Compound & Symmetry & Theory & Remark & Total magnetic moment [μB/formula unit] \\
\hline
AsHf$_2$Se$_2$Tl & No. 164 & r2SCAN+rVV10 & - & 0.00 \\
Cs$_3$S$_2$Te$_2$V & No. 42 & r2SCAN+rVV10 & - & 0.00 \\
EuNa$_2$Yb$_2$ & No. 164 & r2SCAN+rVV10 & the magnetic order is undecided & 0.00 \\
CsSiO2(OH) & Cc & r2SCAN+rVV10 & - & 0.00 \\
NbO$_7$Y$_3$ & No. 20 & r2SCAN & - & 0.00 \\
AcBe$_2$Si$_2$Yb & No. 194 & r2SCAN & - & 0.00 \\
GdO$_3$Sc & No. 11 & HSE12s & another spin order may be lower & 7.0 \\
InLiS$_5$Zn$_3$ & No. 5 & r2SCAN+rVV10 & - & 0.00 \\
AgAsIn$_2$Se$_2$ & No. 119 & HSE06 & - & 0.00 \\
Hf$_2$N$_3$V & No. 71 & HSE06 & - & 2.18 \\
Ba$_2$CdSe$_3$ & No. 62 & r2SCAN & - & 0.00 \\
Ag$_2$BaGeS$_4$ & No. 121 & r2SCAN+rVV10 & - & 0.00 \\
Ca$_3$Ga$_3$S$_{16}$Sc$_8$ & No. 166 & r2SCAN+rVV10 & - & 0.00 \\
Te$_5$V & No. 63 & r2SCAN+rVV10 & - & 0.00 \\
MgMnO$_2$ & No. 156 & PBEsol & another spin order may be lower & 4.99 \\
TaNb & Cmmm & r2SCAN & - & 0.00 \\